Computed values

1. AlGaTe3 in Cc, -2% biaxial strain in the (100) plane: DFT-PBEsol lowest optical-branch frequency at the BZ center (negative for an imaginary mode) 30.77 cm-1
2. RbMgTlF4 in I4mm, +1.2% biaxial strain in the (001) plane: DFT-PBEsol lowest optical-branch frequency at the BZ center (negative for an imaginary mode) 46.39 cm-1, ε_∞ (isotropic average) 2.757, orientationally averaged refractive index in the long-wavelength limit 1.660, double refraction (n_e − n_o) -0.054
3. Cu3O in P-31m, at 3 GPa: DFT-PBEsol lowest optical-branch frequency at the BZ center (negative for an imaginary mode) 106.2 cm-1
4. WMoPtAl in F-43m: DFT-r2SCAN lowest optical-branch frequency at the BZ center (negative for an imaginary mode) 131.2 cm-1
5. ZnNiRhSc in F-43m: DFT-r2SCAN lowest optical-branch frequency at the BZ center (negative for an imaginary mode) 163.9 cm-1
6. ScSrSb in P4/nmm: DFT-PBEsol lowest optical-branch frequency at the BZ center (negative for an imaginary mode) 73.35 cm-1
7. ordered In0.25Ga0.75P0.25As0.75 in R3m, +3% [1-100] uniaxial strain, lateral dimensions fixed: DFT-r2SCAN lowest optical-branch frequency at the BZ center (negative for an imaginary mode) 44.57 cm-1
8. manganese metasilicate (MnSiO3) in R-3: DFT-r2SCAN lowest optical-branch frequency at the BZ center (negative for an imaginary mode) 175.6 cm-1
9. PtCoW in Imm2: DFT-HSE06 lowest optical-branch frequency at the BZ center (negative for an imaginary mode) 122.9 cm-1
10. MoNi2 in Fd-3m: DFT-PBEsol lowest optical-branch frequency at the BZ center (negative for an imaginary mode) 110.1 cm-1, λ 0.314, electronic mean free path at T = 300 K 2.727 nm
11. SnCdPb2Se4 in R3m, under uniaxial strain of -1.6% in the [0001] direction: DFT-r2SCAN lowest optical-branch frequency at the BZ center (negative for an imaginary mode) 33.75 cm-1
12. ZnMg5Te6 in P-31m, under uniaxial strain of +2% in the [0001] direction: DFT-r2SCAN lowest optical-branch frequency at the BZ center (negative for an imaginary mode) 32.48 cm-1
13. Al4In2P3As3 in P3m1, (0001) biaxial strain, ε = -2%: DFT-r2SCAN lowest optical-branch frequency at the BZ center (negative for an imaginary mode) 35.52 cm-1
14. PbB2HfS6 in R-3: DFT-r2SCAN lowest optical-branch frequency at the BZ center (negative for an imaginary mode) 42.04 cm-1
15. Ca2SrAs2 in P-3m1: SevenNet-l3i5 (machine-learned potential) lowest optical-branch frequency at the BZ center (negative for an imaginary mode) 88.04 cm-1
16. IrHf in P4/mmm: HSE12s lowest optical-branch frequency at the BZ center (negative for an imaginary mode) 127.2 cm-1
17. ZrAuGa in Pnma: DFT-PBEsol lowest optical-branch frequency at the BZ center (negative for an imaginary mode) 67.05 cm-1
18. WTaCSe2 in P3m1: HSE06+D3(BJ) lowest optical-branch frequency at the BZ center (negative for an imaginary mode) 114.7 cm-1
19. Ag2PtPd5 in P2/m: EAM (force field) lowest optical-branch frequency at the BZ center (negative for an imaginary mode) 53.95 cm-1
20. Ag5CdSr in I-4m2: DFT-HSE06 lowest optical-branch frequency at the BZ center (negative for an imaginary mode) 59.91 cm-1
21. Cu3Pt2 in C2/m: DFT-HSE06 lowest optical-branch frequency at the BZ center (negative for an imaginary mode) 101.5 cm-1
22. Al3Au5 in Cmmm: PET-OMat-S (machine-learned potential) (remark: doubtful: it relaxed to a cell whose proportions differ from the given one's by over 8%) lowest optical-branch frequency at the BZ center (negative for an imaginary mode) -33.65 cm-1
23. ordered Sr0.5Ca0.5O2 in C2, (001) biaxial strain, ε = +1.5%: DFT-PBEsol lowest optical-branch frequency at the BZ center (negative for an imaginary mode) 130.7 cm-1, direction-averaged lattice contribution to the thermal conductivity at 300 K 5.062 W/m·K, κ_l,avg (300 K, no isotope scattering) 5.079 W/m·K
24. velikite (SnHgCu2S4): DFT-r2SCAN lowest optical-branch frequency at the BZ center (negative for an imaginary mode) 44.49 cm-1, direction-averaged lattice contribution to the thermal conductivity at 300 K 2.051 W/m·K, phonon thermal conductivity perpendicular to the c-axis at 300 K 2.275 W/m·K, κ_l,avg (300 K, no isotope scattering) 2.068 W/m·K